When interstitial H in Cu2MgSnTe4 [I-42m] is calculated with r²SCAN+rVV10, against HSE06's band edges, the depth ΔE of the deepest defect level from the closer of Ec and Ev is 0.38 eV, the donor depth below Ec is 0.38 eV, the acceptor CTL w.r.t. VBM is 0.55 eV and the formation energy of H_i⁺ at the VBM is 1.28 eV. We ran r²SCAN, against HSE06's band edges on interstitial Al in BiNbO4 [Pnna] and found that its depth ΔE of the deepest defect level from the closer of Ec and Ev is 0.72 eV.